DFT results

According to DFT-r2SCAN, a S(i) center in zircon-type YAsO4 has a change in cell volume induced by one extra sulfur atom of 18.3 Å³ and a change in total cell magnetisation on addition of one sulfur atom of 0.00 μB.